HfGe [Pnma], no spin by r2SCAN → theoretical density 11.49 g/cc, atomization energy per atom 5.81 eV per atom, density of states at the Fermi level 0.169 per eV per atom
C2/m Nb6C5(021) on Pm-3m PbTiO3(100) by r2SCAN+rVV10 → shortest interatomic distance across the interface 2.03 angstrom, interfacial dipole shift -0.34 eV
MgS2 [Pa-3], electrons by HSE06 with spin–orbit coupling → Seebeck coefficient (1e+18 cm⁻³ doping, 300 K) -641 μV/K, Seebeck coefficient (1e+19 cm⁻³ doping, 300 K) -443 μV/K, Seebeck coefficient (1e+20 cm⁻³ doping, 300 K) -250 μV/K, Seebeck coefficient (1e+21 cm⁻³ doping, 300 K) -97 μV/K
ZnBe2Se2S [Imm2] by G₀W₀@r2SCAN (with r2SCAN's spin-orbit coupling added) → calculated direct QP gap (G₀W₀+SOC) 4.77 eV, calculated Eg,dir − Eg (G0W0+SOC) 0.52 eV